Calculated properties

[r2SCAN meta-GGA] Ag3In2(PO4)3 (C2/c), (100) surface, ending in O over O and O, from the bulk band edges: surface electron affinity = 4.71 eV
[r2SCAN meta-GGA] Pt₄Cu₅Ge (P-1, no. 2): total DOS at the Fermi energy calculated with SOC = 0.30 per eV per atom
[r2SCAN meta-GGA] CaRu2Ga2B (P4/mmm): elastic stiffness C11 = 341 GPa, elastic stiffness C12 = 72.7 GPa, elastic stiffness C13 = 53.6 GPa, elastic stiffness C33 = 211 GPa, elastic stiffness C44 = 57.1 GPa, elastic stiffness C66 = 95.0 GPa
[r2SCAN meta-GGA] YAgSe₂ (P-42₁m, no. 113), at 300 K: κ_L = 1.5 W/(m·K), k_L (no isotope scattering) = 1.5 W/(m·K), κ_L at 100 nm grain size = 1.1 W/(m·K), lattice thermal diffusivity (D_lat) = 0.94 mm²/s, isochoric heat capacity per unit volume = 1.63 MJ/(m³ K), heat-capacity-weighted anharmonic phonon linewidth as a percentage of frequency = 3.9
[r2SCAN meta-GGA] Heusler HfCo₂Ga: lowest zone-center optical phonon frequency (negative if imaginary) = 189.9 cm-1
[r2SCAN meta-GGA] SrCr₂C₂ (I4/mmm, no. 139), -1% biaxial strain in the (001) plane: lowest zone-center optical phonon frequency (negative if imaginary) = 75.39 cm-1
[r2SCAN meta-GGA] TiPo (P63/mmc): total DOS at the Fermi energy calculated with SOC = 0.49 per eV per atom
[r2SCAN meta-GGA] TiV₂O₇ (Pa-3, no. 205): high-frequency dielectric constant ε_∞ = 4.86, ionic dielectric constant ε_ion = 39.7, refractive index = 2.20, Δn = 0.000, reflectance in the transparent region below the gap = 0.141, α_el = 21.1 Å³ per formula unit
[r2SCAN meta-GGA] BaPd₅Ga₃ (Cmcm, no. 63): density of states at the Fermi level = 0.42 per eV per atom
[r2SCAN meta-GGA] CrRu₃Al₂ (Cmmm, no. 65): elastic stiffness C11 = 404 GPa, elastic stiffness C12 = 129 GPa, elastic stiffness C13 = 155 GPa, elastic stiffness C22 = 404 GPa, elastic stiffness C23 = 149 GPa, elastic stiffness C33 = 384 GPa
[r2SCAN meta-GGA] Bi₆MgNb₃O₁₈ (P1, no. 1): elastic stiffness C24 = -4.4 GPa, elastic stiffness C25 = -0.3 GPa, elastic stiffness C26 = 7.6 GPa, elastic stiffness C34 = -4.0 GPa, elastic stiffness C35 = 4.9 GPa, elastic stiffness C36 = 2.0 GPa
[HSE06 hybrid DFT] Ce₀.₂₅₇Zr₀.₇₄₃O₂ (Fm-3m, no. 225), random solid solution: calculated band gap with SOC = 3.54 eV